Calculations on Ca2Ni3CuSi2 (calcium nickel copper silicide) (space group P3m1, no. 156) with r²SCAN yield a bulk modulus of 86 GPa.
With r²SCAN, we obtain for Ag2AuGa (space group P4/mmm) a shear modulus of 18.1 GPa, a Young's modulus of 51.4 GPa, a Poisson ratio of 0.42, a density of 11.8 g/cm³, a hydrostatic bulk modulus of 107 GPa and a universal anisotropy index of 6.3.
Calculations on V3S4 (vanadium sulfide) (space group C2/m, no. 12) with HSE06 yield an electron effective mass of 0.74 electron masses.
With r²SCAN, we obtain for Sc4As3P (space group Cmmm) an interband ε2 (3 eV) of 12 and an interband ε2 (5 eV) of 8.5.
With r2SCAN+D3(BJ), we obtain for ordered Zr0.5Ti0.5SeTe (space group Pm, no. 6) a mean spacing of the layers of 6.481 Å.
Calculations on Cd2P3I (space group C2/c) with r²SCAN yield a nearest neighbours (P–P) of 2.19 Å, a nearest neighbours (Cd–P) of 2.61 Å and a nearest neighbours (Cd–I) of 3.03 Å.
Calculations on PbZrO3 (lead zirconium oxide) (space group Cm, no. 8) with r²SCAN yield a formation energy of -2.71 eV per atom.
Calculations on BaIn2F8 (barium indium fluoride) (space group C2/m, no. 12) with r²SCAN yield an electron Frohlich coupling of 3.31, an electron polaron binding of 163 meV, an electron polaron mass of 0.99 m_e and a mean longitudinal polar phonon of 47 meV.